DFT results

Formula	Symmetry	Case	Functional	Theoretical band gap [eV]	expt.
B2 AuZn	-	-	vdW-DF	0.00	band gap = 0 eV (CsCl type, a metal, no gap)
Cs$_2$YInF$_6$	Fm$\bar{3}$m, cubic	-	hybrid DFT (HSE06)	4.76	-
KCoO$_2$	I$\bar{4}$, tetragonal	(001) in-plane biaxial strain of -0.75%	DFT-PBE	0.00	-
La$_4$BiO$_4$(SO$_4$)(OH)S$_2$	P2$_1$/c, monoclinic	-	hybrid DFT (HSE06)	1.39	-